Simulation summary

CsCuHfSe2S (Cmcm) by r2SCAN meta-GGA => net magnetic moment 0.00 μB/formula unit
Cu2 Nb1 Ti3 (#99) by r2SCAN meta-GGA => magnetic moment 0.00 μB/formula unit
Hg3Nb13N12 (P-6m2) by r2SCAN meta-GGA => total magnetic moment 0.00 μB/formula unit
Cl3 La3 N2 (#63) by r²SCAN+rVV10 => net moment per formula unit 0.00 μB
Bi3S5 (R-3m) by r²SCAN+rVV10 (remark: the magnetic order is undecided) => net magnetic moment 0.47 μB per formula unit
MnP-type IrSi by DFT-LDA => magnetic moment per formula unit 0.00 μB
Mg1 Na6 Si8 (#205) by r2SCAN meta-GGA => total magnetic moment per formula unit 0.00 Bohr magnetons
NiCu3Zn2 (P4/mmm) by r2SCAN meta-GGA => net magnetisation 0.00 μB per formula unit
Cl6 Cs2 Cu1 Ti1 (#139) by HSE06 hybrid DFT => net moment per formula unit 1.0 μB
Nb1 O16 Pb1 Sc3 Ti4 (#2) by r2SCAN meta-GGA => net magnetisation 0.00 μB per formula unit
Ag3 Ca5 (#140) by r2SCAN meta-GGA => total magnetic moment per formula unit 0.00 Bohr magnetons
H12 Rh2 Ti1 Y1 (#166) by r2SCAN meta-GGA => total magnetic moment per formula unit 0.47 Bohr magnetons
Al1 Nb1 O6 Pt1 (#10) by r2SCAN meta-GGA => total magnetic moment 0.00 μB per formula unit
C1 Mo1 N2 Th1 (#9) by r2SCAN meta-GGA => total magnetic moment per formula unit 0.00 Bohr magnetons
Ca6 Hf1 O8 (#225) by HSE06 hybrid DFT => magnetic moment 0.00 μB/formula unit
Cd12 Mg4 Se1 Te15 (#160) by HSEsol => magnetic moment per formula unit 0.00 μB